formula & symmetry & system & functional & calculated band-gap energy [eV] \\
\hline
MnCuCe$_2$S$_5$ & Cmc2$_1$, No. 36 & - & HSE06 & 0.00 \\
Ga$_2$BeTe$_4$ & I-4, No. 82 & -1% isotropic strain within the (001) plane & RS-DDH & 1.43 \\